## K2 S3 U1 [C2/m, monoclinic]
r²SCAN+rVV10 results
stiffness coefficient c$_{44}$: 23.1 GPa
stiffness coefficient c$_{55}$: 22.8 GPa
stiffness coefficient c$_{66}$: 25.9 GPa
stiffness coefficient c$_{15}$: -6.5 GPa
stiffness coefficient c$_{25}$: 9.1 GPa
stiffness coefficient c$_{35}$: 1.8 GPa

## CaMnN3 [Cmcm]
r²SCAN + spin-orbit coupling results
anisotropy constant K: 0.26 MJ/m³
MCA energy: 0.10 meV per magnetic atom

## C$_{20}$H$_{30}$MnN$_{16}$O$_4$S$_2$ [P$\bar{1}$, triclinic]
r²SCAN+rVV10 results
∂E$_g$/∂p: -42.2 meV/GPa
computed bandgap volume deformation potential α$_V$: 0.56 eV
computed V(∂E$_g$^dir/∂V): 0.55 eV
volume dependence of the magnetic moment, ∂ln m/∂ln V: -0.02
bulk modulus: 13.3 GPa

## Al2 Ca3 O6 [I4/mmm, tetragonal], Ca-on-Al antisite defect, at the chemical potential limit most favorable to the defect
r²SCAN with HSE06 band edges results
remark: further charges may be stable
defect formation energy ΔH$_D$,q (q = 0, E$_F$ = E$_V$): 2.94 eV
defect formation energy ΔH$_D$,q (q = -1, E$_F$ = E$_V$): 3.75 eV

## As1 Ba1 Pd1 [P$\bar{6}$m2, hexagonal]
r²SCAN results
ρ(300 K): 31.0 μΩ·cm

## Ni1 Rh4 Sn1 Zn2 [P4/mmm, tetragonal]
r²SCAN results
L* value: 81
colour parameter a*: -1
b*: 2
C*$_{ab}$: 2

## Fe13 Si3 [Pm$\bar{3}$m, cubic]
r²SCAN results
shear modulus μ: 46 GPa

## Ba2 Ir3 Sn4 Zn1 [P$\bar{4}$m2, tetragonal]
r²SCAN results
reflectivity (450 nm): 41 %
reflectivity (550 nm): 61 %
reflectivity (633 nm): 62 %
reflectivity (650 nm): 60 %

## Cu1 Ga3 Ir4(100) [I4/mmm, tetragonal]
r²SCAN results
electron work function: 5.10 eV

## Hf1 Ru1 Si2 [Immm, orthorhombic]
r²SCAN results
real permittivity ε′ at 633 nm: 5.5
ε″(633 nm): 15

## Ga2 Ge2 Y1 [P$\bar{3}$m1, trigonal]
r²SCAN results
mean atoms-in-molecules (AIM) basin volume for Y: 16.8 Å^3
mean atoms-in-molecules (AIM) basin volume for Ga: 18.4 Å^3
mean atoms-in-molecules (AIM) basin volume for Ge: 25.8 Å^3

## Ni1 Pd1 Sc2 [P4/mmm, tetragonal]
r²SCAN results
ratio of absorption cross-section to particle volume for a small sphere suspended in water at wavelengths of 400 to 700 nm: 25 μm²/μm³
ratio of absorption cross-section to particle volume for a small sphere suspended in water at wavelengths of 700 to 1350 nm: 8.4 μm²/μm³

## Co1 N1 Sr1 [Cmcm, orthorhombic]
r²SCAN results
V/N: 17.8 Å³/atom

## Ru1 Si1 Zr1 [Imm2, orthorhombic]
r²SCAN results
density ρ: 7.326 g/cm^3
average nearest-neighbour interatomic distance: 2.530 Å
lattice parameter a: 3.979 Å
lattice parameter b: 6.997 Å
length of lattice vector c: 7.178 Å
shortest interatomic distance involving Ru: 2.357 Å

## 1T-NbTe2 [P-3m1], sheet, 2 layers
r²SCAN+D3(BJ) results
cleaving energy: 0.46 J m⁻²

## O3 Si2 [R$\bar{3}$c, rhombohedral]
r²SCAN results
ΔE$_f$: -2.59 eV/atom

## SiGe(110) (F$\bar{4}$3m) with a SrHfO$_3$(010) (Pnma) overlayer, fit 2
r²SCAN+rVV10 results
ideal work of separation (W$_{sep}$): 1.35 J m⁻²
shortest interatomic distance across the interface: 1.71 Å
interface dipole: -1.68 eV

## Li2Pb2NpO6 [P-3]
r²SCAN+rVV10 results
mean atoms-in-molecules (AIM) basin volume for Li: 3.1 Å^3
mean atoms-in-molecules (AIM) basin volume for Pb: 28.2 Å^3
mean atoms-in-molecules (AIM) basin volume for Np: 13.9 Å^3
mean atoms-in-molecules (AIM) basin volume for O: 15.7 Å^3

## Ni$_3$Ge(110) (Pm$\bar{3}$m) with a V$_3$Sb(110) (Pm$\bar{3}$n) overlayer, fit 2
r²SCAN+rVV10 results
ideal work of separation (W$_{sep}$): 5.51 J m⁻²
shortest interatomic distance across the interface: 2.15 Å
contact potential: -0.525 eV

## Cr1 Fr4 Po4 [I$\bar{4}$2m, tetragonal]
r²SCAN+rVV10 results
computed E$_g$ (direct): 0.68 eV
computed band gap with SOC: 0.09 eV

## ordered FeSe$_{0.5}$S$_{0.5}$ [P4mm, tetragonal]
r²SCAN+rVV10 results
energy above the convex hull: 0.0 meV/atom
cohesion energy: 4.36 eV/atom
density ρ: 4.71 g/cm^3

## Ba2 Hf1 S2 Se2 [I4/mmm, tetragonal]
r²SCAN+rVV10 results
F$_{vib}$(50 K): 24 meV/atom
F$_{vib}$(100 K): 18 meV/atom
F$_{vib}$(200 K): -7 meV/atom
F$_{vib}$(298 K): -44 meV/atom
F$_{vib}$(600 K): -201 meV/atom
F$_{vib}$(1000 K): -468 meV/atom

## F5 Ga1 Sr1 [C2/c, monoclinic], conduction-band electrons
r²SCAN + spin-orbit coupling results
largest ratio of power factor to scattering time at 300 K: 3.2 ×10¹⁰ W/(m K² s)
largest ratio of power factor to scattering time at 600 K: 8.8 ×10¹⁰ W/(m K² s)
largest ratio of power factor to scattering time at 900 K: 16 ×10¹⁰ W/(m K² s)

## Ag1 Br6 Rb1 Y1 [C2, monoclinic]
HSE06 results
computed E$_g$ (direct): 1.26 eV